{"formula": "YPt3P", "sg": "P4mm", "case": "-3% biaxial strain in the (001) plane, other dimensions held", "xc": "MS-PBEl", "mean density of states in a window of roughly ±0.2 eV centred on E_F [states/eV per atom]": 0.362, "E(ε) − E(0) [meV atom⁻¹]": 43.23, "avg. in-plane stress (+ = tension) [GPa]": -14.60}
{"formula": "CaTiO3", "sg": "Cmcm, no. 63", "case": "holes in the valence band", "xc": "r2SCAN + spin-orbit coupling", "maximum power factor divided by relaxation time at room temperature [×10¹⁰ W/(m K² s)]": 12, "maximum power factor divided by relaxation time at 600 K [×10¹⁰ W/(m K² s)]": 29, "maximum power factor divided by relaxation time at 900 K [×10¹⁰ W/(m K² s)]": 46}
{"formula": "Mg2ScO2(PO4)", "sg": "C2/c", "xc": "r2SCAN shifted to the HSE06 gap", "long-wavelength index of refraction": 1.70, "optical dielectric constant": 2.89, "n(589 nm)": 1.72, "Δn (long-wavelength limit)": 0.088, "589 nm birefringence": 0.094, "Abbe value": 55}
{"formula": "BiGaS3", "sg": "Ama2, no. 40", "xc": "r2SCAN+rVV10 shifted to the HSE06 gap", "calculated offset of the absorption onset above the band gap [eV]": 0.30, "direct absorption onset at α = 10 μm⁻¹ [eV]": 3.19, "optical absorption coefficient for vertical transitions at a wavelength of 589 nm [per μm]": 0.00, "ideal PCE at 0.5 μm absorber thickness (direct transitions only) [%]": 8.6}
{"formula": "MgCdSn2As4", "sg": "I-4, no. 82", "case": "indium replacing cadmium (In_Cd)", "xc": "DD-RSH-CAM", "remark": "further charges may be stable", "ε(+/0) − E_v [eV]": 0.95, "E_c − ε(+/0) [eV]": 0.00}
{"formula": "TaP2Se6", "sg": "R3, no. 146", "xc": "r2SCAN+rVV10", "electronic DOS at the Fermi energy [per eV per atom]": 0.37}
{"formula": "SnPb4SeTe4", "sg": "C2/m, no. 12", "xc": "hybrid DFT (HSE06)", "formation energy [eV per atom]": -0.45}
{"formula": "YScIn2", "sg": "Fm-3m, no. 225", "xc": "DFT (r2SCAN)", "unscreened Drude plasma energy [eV]": 3.25, "lowest bulk plasmon energy [eV]": 12.64, "localized surface plasmon resonance quality factor −ε_1/ε_2 at 633 nm": 0.06, "solar absorptivity of the opaque material [%]": 41, "fraction of daylight transmitted by a 10-nm-thick film [%]": 20, "interband ε_2 averaged over 800–2500 nm": 33}
{"formula": "Ta3SiC", "sg": "Cmcm, no. 63", "case": "(001) surface", "xc": "DFT (r2SCAN)", "r²SCAN ΔE_ads(F) [eV]": -2.23}
{"formula": "LaAg2In2", "sg": "I4/mmm, no. 139", "xc": "DFT (r2SCAN)", "absorption cross section per particle volume (C_abs/V) for a small sphere immersed in water, 400 to 700 nm [μm²/μm³]": 25, "absorption cross section per particle volume (C_abs/V) for a small sphere immersed in water, 700 to 1350 nm [μm²/μm³]": 6.7}
{"formula": "Rb2Nb6VCl18", "sg": "R-3", "xc": "r2SCAN+U", "total magnetic moment per atom [μB per atom]": 0.11}
{"formula": "Ti2Ta2In", "sg": "I4/mmm, no. 139", "xc": "PBEsol + spin-orbit coupling", "dimensionless electron–phonon coupling (EPC) strength λ": 0.51, "percentage of the electron-phonon coupling constant λ from the three lowest branches [%]": 33, "superconducting transition temperature [K]": 1.2, "superconducting critical temperature T_c (anisotropic calculation) [K]": 1.3, "superconducting transition temperature from the McMillan formula [K]": 1.4, "Allen–Dynes T_c [K]": 1.4}
{"formula": "Ti2FeCoIr2Ga2", "sg": "P-4m2, no. 115", "xc": "DFT (r2SCAN)", "closest Co–Ga contact distance [Å]": 2.59, "closest Ir–Ga contact distance [Å]": 2.59, "closest Ti–Fe contact distance [Å]": 2.59, "closest Ti–Ir contact distance [Å]": 2.59}
{"formula": "RbTlTeCl6", "sg": "P-31c", "xc": "r2SCAN+rVV10", "DOS-weighted average of E − E_VBM over occupied Te 5s states [eV]": -10.92, "electron occupation of the 5p subshell per tellurium atom": 2.6, "electron occupation of the 3p subshell per chlorine atom": 5.5, "DOS-weighted average of E − E_VBM over occupied Cl 3p states [eV]": -2.36}
{"formula": "Ti3InB", "sg": "Pm-3m, no. 221", "xc": "hybrid DFT (HSE06)", "ν_VRH": 0.191, "isotropic aggregate V_P [km/s]": 7.145, "transverse elastic wave velocity in the polycrystal [km/s]": 4.416, "Debye temperature Θ_D from the average sound velocity [K]": 576.9}
{"formula": "NiRe2O8", "sg": "P-3, no. 147", "case": "spin-parallel state", "xc": "hybrid DFT (HSE06)", "total magnetic moment per atom [μB per atom]": 0.18}
{"formula": "CoCrSe4", "sg": "P2/m, no. 10", "xc": "r2SCAN+rVV10", "electric field gradient V_zz at Co [×10²¹ V/m²]": 2.13, "electric field gradient asymmetry η at the cobalt nucleus": 0.72, "magnitude of C_Q(Co) [MHz]": 21.6, "maximum cobalt nuclear quadrupole resonance (NQR) frequency [MHz]": 4.38, "electric field gradient V_zz at Cr [×10²¹ V/m²]": -0.63, "electric field gradient asymmetry η at the chromium nucleus": 0.74}
{"formula": "LaScNi2", "sg": "Amm2, no. 38", "xc": "GAM", "volume per atom [A^3/atom]": 20.4}
{"formula": "BaCaGa3", "sg": "Cmcm, no. 63", "xc": "DFT (r2SCAN)", "R(450 nm) [%]": 40, "R(550 nm) [%]": 44, "R(633 nm) [%]": 49, "R(650 nm) [%]": 50}
{"formula": "Heusler TiRu2Al", "xc": "HSEsol+SOC", "volume per atom [A^3/atom]": 13.4}
{"formula": "Ba2OS", "sg": "Pmn2_1, no. 31", "case": "at 300 kelvin", "xc": "r2SCAN+rVV10", "3rd-order/2nd-order force ratio in percent for thermal displacements with classical statistics": 19, "Γ_4ph as a percentage of Γ_total for heat-carrying phonons": 11, "percentage contribution of tunneling to thermal conductivity": 9}
{"formula": "PtSe2", "sg": "Pbca, no. 61", "xc": "r2SCAN+rVV10 shifted to the HSE06 gap", "refractive index along the a axis at 589 nm": 4.16, "refractive index along the b axis at 589 nm": 4.12, "c-axis refractive index at 589 nm": 3.22}
{"formula": "SrCu3P2", "sg": "C2/m, no. 12", "xc": "DFT (r2SCAN)", "C44 [GPa]": 48.9, "C55 [GPa]": 59.9, "C66 [GPa]": 46.6, "C15 [GPa]": -14.6, "C25 [GPa]": 5.5}
{"formula": "xenotime TbPO4", "case": "chlorine replacing oxygen (Cl_O)", "xc": "r2SCAN with HSE06 band edges", "remark": "4f levels left out", "ε(+/-) − E_v [eV]": 4.50, "E_c − ε(+/-) [eV]": 3.38}